| Compound | Space group | Case | Method | Remark | Result |
|---|---|---|---|---|---|
| ordered W$_{0.5}$Mo$_{0.5}$S$_{1.5}$Se$_{0.5}$ | P3m1, No. 156 | +3.6% uniaxial strain along [0001], other dimensions held | GFN1-xTB (tight binding) | doubtful: it relaxed to a cell whose proportions differ from the given one's by over 8% | lowest optical phonon at the zone centre (negative if imaginary) 16.57 cm⁻¹ |
| PaBa$_3$K$_4$O$_8$ | C2/m, No. 12 | - | r2SCAN meta-GGA | - | effective density of valence states at 300 K 1.5e+20 per cm³; distance to the next valence band of its spin 0.00 eV; distance to the valence top of the other spin 0.00 eV |
| V$_3$N | P$\bar{6}$m2, No. 187 | on the lattice of Mn3N | HLE17 | - | density of states within about 0.2 eV of the Fermi level 1.247 states/eV per atom; mean Fermi velocity 1.936 10⁵ m/s |
| Ga$_2$AgSe$_4$ | P$\bar{4}$2m, No. 111 | - | r2SCAN+rVV10 | - | mean Bader basin volume (Ag) 22.7 Å³; mean Bader basin volume (Ga) 14.3 Å³; mean Bader basin volume (Se) 30.7 Å³ |
| Rh$_2$CuAgO$_4$ | P$\bar{6}$m2, No. 187 | - | r2SCAN+U | - | bulk modulus 171 GPa |
| Ni$_2$Pt$_7$ | P$\bar{3}$1m, No. 162 | at 7.5 GPa | vdW-DF-cx | - | net moment 0.3 μB/atom |
| BiLuO$_3$ | Pnma, No. 62 | Bi antisite on the Lu site, in the growth that favours it most | r2SCAN with HSE06 band edges | further charges may be stable | formation energy with Fermi level at valence band top (charge +2) -1.31 eV |
| Al$_2$Sr$_2$Si$_3$ | C2/m, No. 12 | - | r2SCAN meta-GGA | - | bulk modulus 54 GPa |
| MoBr$_2$Cl | Pmmn, No. 59 | - | r2SCAN+U+rVV10 | - | calculated least direct gap 3.36 eV |
| ZnZr$_2$ScN | P4/mmm, No. 123 | - | r2SCAN meta-GGA | - | volume 17 Å³/atom |
| Ni2RhSb | P4/mmm | - | r2SCAN meta-GGA | - | volume 13 Å³/atom |
| Be$_2$CaNa$_2$F$_8$ | R$\bar{3}$m, No. 166 | - | mBJ | doubtful | hole mass (harmonic mean over directions) 6.707 m_e |
| ZnCd$_3$BeTe$_5$ | R3m, No. 160 | - | SOGGA | - | mean electron mass 0.09 m_e |
| AuK$_2$As | Cmcm, No. 63 | - | DFT (PBEsol) | - | shear modulus (Hill average) 11.02 GPa; Young's modulus (Hill average) 28.50 GPa; Poisson's ratio (Hill average) 0.293; longitudinal speed of sound in a polycrystal 2.728 km/s; transverse speed of sound in a polycrystal 1.476 km/s |
| Ga$_5$Co$_6$Zr | Cmmm, No. 65 | - | r2SCAN meta-GGA | - | mean Bader charge (Zr) 1.44 e; mean Bader charge (Co) -0.41 e; mean Bader charge (Ga) 0.20 e |
| SnAlCa | Pnma, No. 62 | - | r2SCAN meta-GGA | - | states at Fermi level with spin-orbit coupling 0.39 per eV per atom |
| tetragonal VPbO$_3$ | - | at 300 K | r2SCAN+U | - | lattice thermal conductivity 11 W/(m K); isotopically pure lattice thermal conductivity 11 W/(m K); lattice thermal conductivity in 100 nm grains 6.3 W/(m K); lattice thermal diffusivity 4.7 mm²/s; isochoric heat capacity 2.41 MJ/(m³ K); heat capacity weighted anharmonic linewidth percent of frequency 1.8 |
| A15 V3Ge | Pm-3n | - | rev-vdW-DF2 | - | density of states within about 0.4 eV of the Fermi level 1.292 states/eV per atom |
| ordered Zn$_{0.2}$Hg$_{0.8}$Se$_{0.8}$Te$_{0.2}$ | I$\bar{4}$m2, No. 119 | - | r2SCAN meta-GGA | - | density 7.464 g/cm³; mean distance to the nearest neighbour 2.639 Å; lattice constant a 4.341 Å; lattice constant c 30.96 Å; mean distance from the Zn site to its 4 nearest neighbours 2.505 Å |
| amorphous In$_{0.91}$Zn$_{0.09}$O$_{1.455}$ | - | - | r2SCAN+rVV10 | a learned potential made the glass | density 6.86 g/cm³ |
| ordered YAs$_{0.25}$P$_{0.5}$Sb$_{0.25}$ | Cmmm, No. 65 | - | r2SCAN meta-GGA | - | energy of formation -1.7 eV/atom |
| MgSiTeO$_6$ | P$\bar{3}$1c, No. 163 | - | r2SCAN meta-GGA | - | energy of formation -2.1 eV/atom |
| AlV2O4 | Imma | - | r2SCAN+U | - | shear modulus 76 GPa; Young's modulus 202 GPa |
| Ba2GaMoO6 | I4/mmm | - | r2SCAN+U | - | rms displacement at 298 K (Ba, c) 0.072 Å; rms displacement at 298 K (Ba, perpendicular to c) 0.069 Å; rms displacement at 298 K (Ga, c) 0.072 Å; rms displacement at 298 K (Ga, perpendicular to c) 0.061 Å; rms displacement at 298 K (Mo, c) 0.053 Å; rms displacement at 298 K (Mo, perpendicular to c) 0.053 Å |
| Ca(N3)2 | Fddd | - | r2SCAN meta-GGA | - | strongest infrared line 2181 cm-1; strongest infrared line's intensity 2209 km/mol; total infrared intensity 4582 km/mol; highest polar longitudinal frequency 2258 cm-1 |
| C$_{10}$H$_8$Cl$_2$MnN$_2$ | Pban, No. 50 | - | r2SCAN+rVV10 | without LO-TO splitting | top optical phonon 3175 cm-1 |
| Rh$_5$LaCaAs$_2$ | P4/mmm, No. 123 | - | r2SCAN meta-GGA | - | mean Bader basin volume (Ca) 13.2 Å³; mean Bader basin volume (La) 18.0 Å³; mean Bader basin volume (Rh) 18.8 Å³; mean Bader basin volume (As) 17.7 Å³ |
| W$_3$Nb | Fm$\bar{3}$m, No. 225 | - | LAK | - | density of states within about 0.4 eV of the Fermi level 0.381 states/eV per atom |
| Tl$_2$GeSe$_3$ (1 0 0) surface | P$\bar{1}$, No. 2 | - | r2SCAN meta-GGA | on (100), C next to Ge, H to Se | energy of CH4's fragments side by side in r2SCAN 1.33 eV |
| Zn4S3Te | Amm2 | - | DD-PBE0 | - | calculated widest gap near the Fermi level 1.774 eV; calculated gap between filled and empty levels 1.774 eV |
| Pd$_3$SrP | Cm, No. 8 | - | r2SCAN meta-GGA | - | states at the Fermi level per eV per atom of its element (Sr 4d) 0.19; states at the Fermi level per eV per atom of its element (Pd 4d) 0.21; states at the Fermi level per eV per atom of its element (P 3p) 0.37 |
| C$_{12}$H$_8$N$_2$O$_6$U | Cc, No. 9 | - | r2SCAN+rVV10 | - | elastic constant (C11) 35.8 GPa; elastic constant (C12) 9.2 GPa; elastic constant (C13) 13.2 GPa; elastic constant (C22) 17.4 GPa; elastic constant (C23) 10.8 GPa; elastic constant (C33) 42.2 GPa |